Ho5Tl3 (space group I4/mcm)
functional: r2SCAN
ωp: 1.27 eV
Fermi velocity vF (rms): 2.04 ×10⁵ m/s
ρλ: 70.5 ×10⁻¹⁶ Ω m²
smallest intraband plasma frequency: 1.16 eV
maximum Drude plasma frequency: 1.45 eV
product of bulk resistivity and mean free path (ρ0λ) along the optimal axis: 54.9 ×10⁻¹⁶ Ω m²

YScMg2 (space group Fm-3m)
functional: r2SCAN
ωp: 3.44 eV
Fermi velocity vF (rms): 3.64 ×10⁵ m/s
ρλ: 16.6 ×10⁻¹⁶ Ω m²
transport spin polarization Pt: -6 %

Fe2ScSi2 (space group #139)
functional: r2SCAN
ωp: 4.24 eV
Fermi velocity vF (rms): 5.41 ×10⁵ m/s
ρλ: 16.3 ×10⁻¹⁶ Ω m²
smallest intraband plasma frequency: 3.70 eV
maximum Drude plasma frequency: 5.15 eV
product of bulk resistivity and mean free path (ρ0λ) along the optimal axis: 12.9 ×10⁻¹⁶ Ω m²

CoNb (space group #62)
functional: r2SCAN
ωp: 2.04 eV
Fermi velocity vF (rms): 2.30 ×10⁵ m/s
ρλ: 30.0 ×10⁻¹⁶ Ω m²
smallest intraband plasma frequency: 1.71 eV
maximum Drude plasma frequency: 2.38 eV
product of bulk resistivity and mean free path (ρ0λ) along the optimal axis: 25.5 ×10⁻¹⁶ Ω m²

CaScZn2 (space group P4/mmm)
functional: r2SCAN
ωp: 4.71 eV
Fermi velocity vF (rms): 5.59 ×10⁵ m/s
ρλ: 12.7 ×10⁻¹⁶ Ω m²
smallest intraband plasma frequency: 3.03 eV
maximum Drude plasma frequency: 5.36 eV
product of bulk resistivity and mean free path (ρ0λ) along the optimal axis: 9.91 ×10⁻¹⁶ Ω m²

PoTi (space group #194)
functional: r2SCAN
ωp: 1.55 eV
Fermi velocity vF (rms): 1.77 ×10⁵ m/s
ρλ: 45.9 ×10⁻¹⁶ Ω m²
smallest intraband plasma frequency: 1.51 eV
maximum Drude plasma frequency: 1.64 eV
product of bulk resistivity and mean free path (ρ0λ) along the optimal axis: 35.9 ×10⁻¹⁶ Ω m²

Y3RhPt2In2Sn (space group Amm2)
functional: r2SCAN
ωp: 3.57 eV
Fermi velocity vF (rms): 3.96 ×10⁵ m/s
ρλ: 17.5 ×10⁻¹⁶ Ω m²
smallest intraband plasma frequency: 2.79 eV
maximum Drude plasma frequency: 4.57 eV
product of bulk resistivity and mean free path (ρ0λ) along the optimal axis: 10.4 ×10⁻¹⁶ Ω m²

La6As5F (space group C2/m)
functional: r²SCAN+rVV10
ωp: 3.13 eV
Fermi velocity vF (rms): 5.82 ×10⁵ m/s
ρλ: 29.6 ×10⁻¹⁶ Ω m²
smallest intraband plasma frequency: 2.93 eV
maximum Drude plasma frequency: 3.26 eV
product of bulk resistivity and mean free path (ρ0λ) along the optimal axis: 27.3 ×10⁻¹⁶ Ω m²

YNiIrSi2 (space group I-4m2)
functional: r2SCAN
ωp: 3.89 eV
Fermi velocity vF (rms): 5.61 ×10⁵ m/s
ρλ: 19.3 ×10⁻¹⁶ Ω m²
smallest intraband plasma frequency: 3.49 eV
maximum Drude plasma frequency: 4.58 eV
product of bulk resistivity and mean free path (ρ0λ) along the optimal axis: 14.7 ×10⁻¹⁶ Ω m²

AsC2Sc4 (space group #63)
functional: r2SCAN
ωp: 1.20 eV
Fermi velocity vF (rms): 2.20 ×10⁵ m/s
ρλ: 92.7 ×10⁻¹⁶ Ω m²
smallest intraband plasma frequency: 0.20 eV
maximum Drude plasma frequency: 1.50 eV
product of bulk resistivity and mean free path (ρ0λ) along the optimal axis: 54.4 ×10⁻¹⁶ Ω m²

ordered Ba3PtI0.5Br1.5 (space group #12)
functional: r²SCAN+rVV10
ωp: 1.81 eV
Fermi velocity vF (rms): 3.52 ×10⁵ m/s
ρλ: 55.7 ×10⁻¹⁶ Ω m²
smallest intraband plasma frequency: 0.59 eV
maximum Drude plasma frequency: 2.71 eV
product of bulk resistivity and mean free path (ρ0λ) along the optimal axis: 24.2 ×10⁻¹⁶ Ω m²

BaCr2LaO8 (space group #5)
functional: r²SCAN+U
ωp: 0.67 eV
Fermi velocity vF (rms): 0.76 ×10⁵ m/s
ρλ: 91.7 ×10⁻¹⁶ Ω m²
smallest intraband plasma frequency: 0.20 eV
maximum Drude plasma frequency: 0.92 eV
product of bulk resistivity and mean free path (ρ0λ) along the optimal axis: 47.9 ×10⁻¹⁶ Ω m²

AlMn3Ti2 (space group #123)
functional: r2SCAN
ωp: 3.75 eV
Fermi velocity vF (rms): 3.23 ×10⁵ m/s
ρλ: 12.2 ×10⁻¹⁶ Ω m²
smallest intraband plasma frequency: 0.76 eV
maximum Drude plasma frequency: 4.57 eV
product of bulk resistivity and mean free path (ρ0λ) along the optimal axis: 8.25 ×10⁻¹⁶ Ω m²

C2NbTa2 (space group #15)
functional: r2SCAN
ωp: 4.46 eV
Fermi velocity vF (rms): 5.40 ×10⁵ m/s
ρλ: 14.8 ×10⁻¹⁶ Ω m²
smallest intraband plasma frequency: 3.02 eV
maximum Drude plasma frequency: 6.24 eV
product of bulk resistivity and mean free path (ρ0λ) along the optimal axis: 8.41 ×10⁻¹⁶ Ω m²

Ca4NPt (space group #15)
functional: r2SCAN
ωp: 2.33 eV
Fermi velocity vF (rms): 3.56 ×10⁵ m/s
ρλ: 34.9 ×10⁻¹⁶ Ω m²
smallest intraband plasma frequency: 1.38 eV
maximum Drude plasma frequency: 3.11 eV
product of bulk resistivity and mean free path (ρ0λ) along the optimal axis: 21.3 ×10⁻¹⁶ Ω m²

Pd3SiY (space group #99)
functional: r2SCAN
ωp: 5.06 eV
Fermi velocity vF (rms): 5.74 ×10⁵ m/s
ρλ: 12.3 ×10⁻¹⁶ Ω m²
smallest intraband plasma frequency: 4.67 eV
maximum Drude plasma frequency: 5.76 eV
product of bulk resistivity and mean free path (ρ0λ) along the optimal axis: 10.4 ×10⁻¹⁶ Ω m²